Q: What does DFT-r2SCAN give for Zn₄ZrLa in P6/mmm?
A: The Drude plasma frequency is 3.17 eV, the rms band velocity at the Fermi level is 3.82 ×10⁵ m/s, the λ × ρ_0 is 20.4 ×10⁻¹⁶ Ω m², the smallest intraband plasma frequency is 1.23 eV, the ω_p,max is 3.79 eV and the figure of merit ρλ along the optimal transport axis is 14.6 ×10⁻¹⁶ Ω m².

Task: estimate the r²SCAN with HSE06 band edges result for CaAgScS3 in P21/m.
Answer: depth of the n-type pinning level below E_C 1.19 eV

Task: estimate the DFT-r2SCAN result for LaZn2Al4 in Cmmm.
Answer: spectral width of the hyperbolic regime 0.00 eV and mean ε2 over 800–2500 nm (interband only, no Drude term) 56

Task: estimate the DFT-r2SCAN result for BaZnO2 in Pna21 (remark: signs depend on the cell's orientation).
Answer: electronic contribution to the electro-optic coefficient r33 -1.83 pm/V, electronic contribution to the electro-optic coefficient r23 0.92 pm/V, electronic contribution to the electro-optic coefficient r13 1.28 pm/V, electronic contribution to the electro-optic coefficient r51 1.38 pm/V and electronic contribution to the electro-optic coefficient r42 0.92 pm/V

Q: What does r²SCAN+SOC give for IrFe in I4₁/amd?
A: The orbital magnetic moment of iron with spins along the a axis is 0.083 Bohr magnetons.

Q: What does DFT-r2SCAN give for PtNiHf₄ in I422?
A: The shear modulus G is 21.1 GPa, the E is 60.5 GPa, the Poisson's ratio (μ) is 0.43, the ρ_calc is 14.3 g/cc, the bulk modulus (K) is 150 GPa and the elastic anisotropy (universal index) is 3.2.

Q: What does HSE06+SOC give for negative charge carriers (e⁻) in ZnCu₂SiSe₂S₂ in Fmm2?
A: The thermopower at 300 K for a doping level of 1e+18 cm⁻³ is -290 μV/K, the thermopower at 300 K for a doping level of 1e+19 cm⁻³ is -119 μV/K and the thermopower at 300 K for a doping level of 1e+20 cm⁻³ is -42 μV/K.

Q: What does DFT-r2SCAN give for Zn₁₁HfMg in C2/m?
A: The EFG tensor eigenvalue V_zz for Mg is 1.01 ×10²¹ V/m², the quadrupole asymmetry parameter for magnesium is 0.47, the Mg NQCC (absolute value) is 4.86 MHz, the highest ν_NQR(Mg) is 1.40 MHz, the EFG tensor eigenvalue V_zz for Hf is -4.48 ×10²¹ V/m² and the quadrupole asymmetry parameter for hafnium is 0.92.

Q: What does PET-OMAD-S (machine-learned potential) give for PdTe in Fm-3m?
A: The bulk modulus B is 109 GPa.

Task: estimate the DFT-r2SCAN result for In₃Ir in Pnma.
Answer: maximum phonon frequency 200 cm⁻¹, phonon band center 112 cm⁻¹, Debye temperature θ_D from the average phonon frequency 214 K, width of the widest forbidden frequency range between phonon bands 0 cm⁻¹, zero-point vibrational energy 20.8 meV per atom and c_v at 298 K 0.181 J g⁻¹ K⁻¹

Q: What does DFT-PBEsol give for Pd₂ZrO₆ in P3̄1m (remark: doubtful)?
A: The mean clamped-ion dielectric constant is 10.11 and the static refractive index n(0) averaged over directions is 3.180.

Q: What does DFT-PBEsol give for Zn₄BeSe₃Te₂ in Imm2 (ε = -1.5% along [010], all other strain components zero)?
A: The frequency of the lowest Γ-point optical mode (negative values denote imaginary frequencies) is 43.87 cm⁻¹, the mean clamped-ion dielectric constant is 7.849 and the static refractive index n(0) averaged over directions is 2.801.

Task: estimate the DFT-r2SCAN result for a neutral missing Co atom (v(Co)) in Co₂Ta₄C in Fd3̄m (Co-rich regime).
Answer: formation enthalpy 1.9 eV

Task: estimate the BEEF-vdW, on RPBE's structures result for the (10-11) surface of Pd3Se8 in R-3.
Answer: O adsorption energy (BEEF-vdW) 1.77 eV, BEEF-vdW adsorption energy of CO -0.24 eV and BEEF-vdW adsorption energy of O relative to that of CO 2.01 eV

Q: What does HISS give for W₃CrTa₄N₄ in I4mm ((001) plane strained biaxially by +1.5%)?
A: The average volume per atom is 12 Å³/atom.

Task: estimate the DFT-r2SCAN result for As substituting for Sb (site 1 of 3) in In8P5Sb3 in P1 (1 in 6).
Answer: lattice constant a 4.320 angstrom, unit-cell edge length b 7.503 angstrom, c 14.39 angstrom, doped-site bond distance d_avg, averaged over the 4 nearest neighbours 2.647 angstrom and volume change per atom -1.341 %